With r2SCAN, we obtain for Y2PdCu2 (C2/m) a R at λ = 450 nm of 47 %, a R at λ = 550 nm of 52 %, a R at λ = 633 nm of 60 % and a R at λ = 650 nm of 61 %. Calculations on ScFeNi2C (P4/mmm) with r2SCAN yield a R at λ = 450 nm of 40 %, a R at λ = 550 nm of 45 %, a R at λ = 633 nm of 48 % and a R at λ = 650 nm of 49 %. Calculations on Sr2MnCrO6 (P4/mmm) with r²SCAN+U yield a R at λ = 450 nm of 28 %, a R at λ = 550 nm of 25 %, a R at λ = 633 nm of 22 % and a R at λ = 650 nm of 23 %. Calculations on Ni3CuGe2 (Imma) with r2SCAN yield a R at λ = 450 nm of 45 %, a R at λ = 550 nm of 51 %, a R at λ = 633 nm of 53 % and a R at λ = 650 nm of 54 %. With r²SCAN+rVV10, we obtain for CsYbAlTe3 (Cmcm) a R at λ = 450 nm of 21 %, a R at λ = 550 nm of 19 %, a R at λ = 633 nm of 19 % and a R at λ = 650 nm of 19 %. Calculations on LaPd6B (R-3m) with r2SCAN yield a R at λ = 450 nm of 46 %, a R at λ = 550 nm of 45 %, a R at λ = 633 nm of 51 % and a R at λ = 650 nm of 52 %. With r2SCAN, we obtain for Li2ZnSn (Fm-3m) a R at λ = 450 nm of 79 %, a R at λ = 550 nm of 79 %, a R at λ = 633 nm of 73 % and a R at λ = 650 nm of 70 %. Calculations on Y2Ru3RhSi4 (P-4m2) with r2SCAN yield a R at λ = 450 nm of 42 %, a R at λ = 550 nm of 47 %, a R at λ = 633 nm of 48 % and a R at λ = 650 nm of 47 %. Calculations on Ti2MnPt (P4/mmm) with r2SCAN yield a R at λ = 450 nm of 41 %, a R at λ = 550 nm of 51 %, a R at λ = 633 nm of 55 % and a R at λ = 650 nm of 57 %. Calculations on ScZr2ZnN (P4/mmm) with r2SCAN yield a R at λ = 450 nm of 56 %, a R at λ = 550 nm of 50 %, a R at λ = 633 nm of 49 % and a R at λ = 650 nm of 48 %. Calculations on SmRuAsO (P4/nmm) with r2SCAN yield a R at λ = 450 nm of 38 %, a R at λ = 550 nm of 46 %, a R at λ = 633 nm of 44 % and a R at λ = 650 nm of 44 %. With r2SCAN, we obtain for Hf4C2Se (R-3m) a R at λ = 450 nm of 35 %, a R at λ = 550 nm of 42 %, a R at λ = 633 nm of 49 % and a R at λ = 650 nm of 50 %. Calculations on La2ScPt4Sn3 (P-4m2) with r2SCAN yield a R at λ = 450 nm of 38 %, a R at λ = 550 nm of 44 %, a R at λ = 633 nm of 47 % and a R at λ = 650 nm of 47 %. Calculations on RhTeS (P21/c) with r2SCAN yield a R at λ = 450 nm of 48 %, a R at λ = 550 nm of 46 %, a R at λ = 633 nm of 45 % and a R at λ = 650 nm of 44 %. With r2SCAN, we obtain for Mn7AuN2 (P4/mmm) a R at λ = 450 nm of 45 %, a R at λ = 550 nm of 46 %, a R at λ = 633 nm of 45 % and a R at λ = 650 nm of 46 %. Calculations on SrPd5Bi2 (Immm) with r2SCAN yield a R at λ = 450 nm of 47 %, a R at λ = 550 nm of 54 %, a R at λ = 633 nm of 58 % and a R at λ = 650 nm of 58 %.